DFT results

Within r²SCAN, MgTaPd4 in C2/m is found to have an average Bader volume of Mg of 5.5 Å3, an average Bader volume of Ta of 13.6 Å3 and an average Bader volume of Pd of 18.5 Å3. CsTmSiS4 in P212121 was studied in r2SCAN+rVV10, where its vibrational Helmholtz free energy at 50 K equals 40 meV per atom, its vibrational Helmholtz free energy at 100 K equals 36 meV per atom, its vibrational Helmholtz free energy at 200 K equals 17 meV per atom, its vibrational Helmholtz free energy at 298 K equals -12 meV per atom, its vibrational Helmholtz free energy at 600 K equals -140 meV per atom and its vibrational Helmholtz free energy at 1000 K equals -369 meV per atom. Within GLLB-SC, Cd2Be2SeTe3 in P3m1 is found to have a calculated E_g of 1.68 eV. 119Sn Mössbauer spectroscopy of BaMgSnAs2 in Cmc21 was studied in r2SCAN+rVV10, where its Sn Mössbauer shift δ (w.r.t. CaSnO3 or SnO2) equals 2.60 mm/s, its quadrupole splitting ΔE_Q of Sn equals 1.30 mm/s, its EFG V_zz (Sn) equals -15.5 ×10²¹ V/m² and its (V_xx − V_yy)/V_zz at the Sn site equals 0.26. Within r²SCAN, CsLiMnTe2 in I-4m2 (+0.8% biaxial strain in the (001) plane) (remark: not the ground state) is found to have a softest optical mode frequency at q = 0 (negative if unstable) of 48.77 1/cm. Within r2SCAN+rVV10, lanthanum diselenide in P21/c (600 K) is found to have a size of cubic forces relative to harmonic forces in per cent for classical thermal motion of 23, a four-phonon percentage of the total scattering rate of heat-carrying phonons of 12 and an off-diagonal contribution to lattice thermal conductivity in percent of 16. Rb2NaYBr6 in P21/c was studied in r2SCAN+rVV10, where its Y–Br nearest-neighbor distance equals 2.78 Å, its Na–Br nearest-neighbor distance equals 2.88 Å and its Rb–Br nearest-neighbor distance equals 3.41 Å. Sc2O in I41/amd was studied in r²SCAN (remark: metallic, and in good metals electrons carry most of the heat), where its Wiedemann–Franz estimate of κ_e at T = 300 K equals 14 W/m·K, its ratio of bulk to shear moduli (K/G) equals 1.61, its longitudinal elastic wave velocity (v_l) equals 7.64 km/s, its v_t equals 4.46 km/s, its mean sound velocity v_m equals 4.94 km/s, its T_Debye equals 590 K and its minimum lattice thermal conductivity κ_min equals 1.5 W/m·K. RbK4Pu3O12 in Im-3m was studied in r²SCAN, where its total spin moment M_spin with spin–orbit coupling (SOC) equals 2.75 μB per formula unit. Within r2SCAN+rVV10, C6H6CeNO8S in P-1 is found to have a conduction-band effective mass at 6° from the c axis of 5.3 m_e and an electron effective mass along a direction 15° from [1−10] of 29 m_e. Within r²SCAN, Y3Pt5 in Cmcm is found to have a volume-specific absorption cross-section σ_abs/V of a small sphere in H₂O (400–700 nm) of 15 μm²/μm³ and a volume-specific absorption cross-section σ_abs/V of a small sphere in H₂O (700–1350 nm) of 4.6 μm²/μm³. Within r2SCAN+rVV10, barium(110) on top of Y-terminated yttrium diboride (0001) (aluminium diboride structure) is found to have an interface separation energy of 1.22 J/m², a work of adhesion (capped at twice the metal surface energy) of 0.80 J/m², an equilibrium wetting angle θ_eq of 0 ° and a vertical distance across the interface of 3.59 Å. barium hexatitanate in P-1 was studied in r²SCAN, where its phonon frequency ω of the mode with the highest Raman intensity equals 140 1/cm, its percentage of the total Raman spectral area in the strongest line equals 10, its Raman efficiency dS/dΩ of the most intense line equals 480 ×10⁻⁹ per cm per sr, its Raman efficiency (total) equals 4900 ×10⁻⁹ per cm per sr and its mean optical dielectric constant equals 5.62. Within r²SCAN, Sc3Fe7B2 in R-3m is found to have a scandium 3d density of states at the Fermi energy per eV per scandium atom of 0.26, an iron 3d density of states at the Fermi energy per eV per iron atom of 0.38 and a boron 2p density of states at the Fermi energy per eV per boron atom of 0.21. Within r2SCAN+D3(BJ), PbZn5Se6 in P3m1 (at the lattice parameters of PbZn5S6) is found to have a calculated E_g of 0.54 eV. MnP-type nickel monosilicide in Pnma (600 K) was studied in r²SCAN (remark: metallic, and in good metals electrons carry most of the heat; by r2SCAN, their part is 79 W/(m K) at 300 K; the lattice part leaves out scattering by electrons, so may be too high), where its lattice component of thermal conductivity (κ_l) equals 5.6 W/m·K, its isotope-pure lattice thermal conductivity (LTC) equals 5.6 W/m·K, its κ_L at 100 nm grain size equals 4.3 W/m·K, its lattice thermal diffusivity equals 1.7 mm²/s, its C_V/V equals 3.36 MJ/(m³ K) and its heat-capacity-weighted mean anharmonic linewidth relative to frequency (%) equals 2.2. Within r²SCAN, Y2OSeF2 in P63/m is found to have a F 2p electron count per atom (filled states) of 5.6 and a DOS-weighted average of E − E_VBM over occupied F 2p states of -5.63 eV. Within r²SCAN, a (1 1 1)-oriented surface of CrB-type manganese monoboride (outermost layer B, subsurface Mn) is found to have a sphere-integrated magnetic moment of the topmost manganese atoms of 2.94 Bohr magnetons. NbRuRhCu in Pmmm was studied in MACE-MPA-0 (machine-learned potential), where its softest optical mode frequency at q = 0 (negative if unstable) equals 132.7 1/cm. CoFeCrO4 in Imma was studied in r2SCAN+U, where its EFG V_zz (Co) equals 9.87 ×10²¹ V/m², its (V_xx − V_yy)/V_zz at the Co site equals 0.70, its Co quadrupolar coupling constant C_Q (absolute value) equals 100 MHz, its Co NQR frequency ν_NQR (highest line) equals 20.4 MHz, its EFG V_zz (Fe) equals 0.53 ×10²¹ V/m² and its (V_xx − V_yy)/V_zz at the Fe site equals 0.26. Within PBEsol, CrCoAl in I4mm is found to have a DOS near E_F (about ±0.4 eV) of 0.923 states/eV per atom. Within r2SCAN+rVV10, MnGeS3 in P21/c is found to have a net spin moment of 0.00 Bohr magnetons per atom. Within TASK, LaScV2O8 in I-4m2 is found to have an effective mass of electrons of 1.29 m_e. Y4Ni2In5 in P2/m was studied in r²SCAN, where its average Bader volume of Y equals 16.6 Å3, its average Bader volume of Ni equals 20.3 Å3 and its average Bader volume of In equals 29.9 Å3. Within r2SCAN+U, Ni2GaO4 in Fd-3m is found to have a (V_xx − V_yy)/V_zz at the O site of 0.00, an O quadrupolar coupling constant C_Q (absolute value) of 2.16 MHz and an O NQR frequency ν_NQR (highest line) of 0.648 MHz. Within r²SCAN, a dilute Cu solute in ScRh6P4 in P-6 (remark: it replaces Rh) is found to have an enthalpy of solution at saturation of 0.11 eV and a volume change of the host lattice of -2.2 Å³ per solute atom. Ca5Zr3F22 in P21212 was studied in r²SCAN, where its 44 component of the elastic stiffness tensor in Voigt notation equals 67.5 GPa, its 55 component of the elastic stiffness tensor in Voigt notation equals 32.4 GPa and its 66 component of the elastic stiffness tensor in Voigt notation equals 41.1 GPa. Within r2SCAN+U+rVV10, RbMnIBr2 in P21/m is found to have a hull distance of 55 meV per atom, a ρ of 3.99 g/cm³ and a DFT+SOC formation energy of -1.393 eV/atom. Within r²SCAN, Nb3Ru2Ir in Cmmm is found to have a Re(ε) at 633 nm of 9.4 and an imaginary dielectric function ε_2(633 nm) of 39. Within r2SCAN+rVV10, Rb3SnSb3 in Cm is found to have a Re(ε) at 633 nm of 12 and an imaginary dielectric function ε_2(633 nm) of 5.7. Sc4SbS4 in C2/m was studied in LDA (remark: doubtful: it includes the strain energy of another functional's geometry), where its formation energy per atom equals -1.88 eV/atom. Within r2SCAN+rVV10, Ag2HgSnSe3S in Cm is found to have a 44 component of the elastic stiffness tensor in Voigt notation of 13.5 GPa, a 55 component of the elastic stiffness tensor in Voigt notation of 18.1 GPa, a 66 component of the elastic stiffness tensor in Voigt notation of 5.6 GPa, a 15 component of the elastic stiffness tensor in Voigt notation of 0.5 GPa, a 25 component of the elastic stiffness tensor in Voigt notation of 2.1 GPa and a 35 component of the elastic stiffness tensor in Voigt notation of 1.3 GPa.